We ran r2SCAN+U on VZrBa2O6 (space group I4/mmm) and found that its formation energy is -3.28 eV per atom.
When half-Heusler RhZrSb is calculated with r2SCAN+rVV10, the formation energy is -1.13 eV per atom.
We ran DFT-r2SCAN on Hf3Ta5C4 (space group Pmc21) and found that its formation energy is -0.67 eV per atom.
We ran r2SCAN+U on AlTi(BO3)2 (space group P2/c) and found that its formation energy is -2.99 eV per atom.
We ran DFT-r2SCAN on AlCdCuS3 (space group Cm) and found that its formation energy is -0.89 eV per atom.
When ordered MgI0.5Br1.5 (space group P-3m1) is calculated with r2SCAN+rVV10, the formation energy is -1.58 eV per atom.
We ran DFT-r2SCAN on Sn8In2Ba (space group C2/m) and found that its formation energy is -0.07 eV per atom.
When SrLiAs (space group P63/mmc) is calculated with WC, the formation energy is -1.04 eV per atom.
We ran r2SCAN+rVV10 on PbZnSr2Te4 (space group P2/m) (remark: doubtful: it includes the strain energy of another functional's geometry) and found that its formation energy is -1.09 eV per atom.
We ran r2SCAN+rVV10 on Fr2NiCrS4 (space group P-1) and found that its formation energy is -1.01 eV per atom.
We ran DFT-PBEsol on Nb2ScLuSi2 (space group Ima2) and found that its formation energy is -0.67 eV per atom.
When La3PAs2 (space group Immm) is calculated with r2SCAN+SOC, the formation energy is -1.84 eV per atom.
We ran DFT-r2SCAN on Fe2PdP (space group Cmcm) and found that its formation energy is -0.26 eV per atom.
We ran DFT-HSE06 on CoNi (space group C2/m) (remark: doubtful: it includes the strain energy of another functional's geometry) and found that its formation energy is -0.07 eV per atom.
We ran MS1 on C7H4BrNSe (space group P21) (remark: doubtful: it includes the strain energy of another functional's geometry) and found that its formation energy is 0.08 eV per atom.
When Sn2AuSrGe (space group I4mm) is calculated with DFT (LDA) (remark: doubtful: it includes the strain energy of another functional's geometry), the formation energy is -0.48 eV per atom.